DFT results

[DFT-r2SCAN] Sr₂RhPd₃Ge₄ [P4̄m2]: density of states at the Fermi energy = 0.55 per eV per atom
[DFT-r2SCAN] La₆In₂O [Fm3̄m]: density of states at the Fermi energy = 0.77 per eV per atom
[DFT-r2SCAN] Sr₂PtAg₂ [Cmcm]: density of states at the Fermi energy = 0.39 per eV per atom
[DFT-r2SCAN] NiHf₃S₆ [R3̄]: density of states at the Fermi energy = 0.29 per eV per atom